Simulation summary

Zr2Ni9Sn (P4/mmm, tetragonal), 119Sn Mössbauer effect by DFT (r2SCAN) -> isomer shift against CaSnO3 or SnO2 (Sn) 1.37 mm/s, quadrupole splitting (Sn) -0.07 mm/s, field gradient Vzz (Sn) 0.82 ×10²¹ V/m², field gradient's asymmetry (Sn) 0.00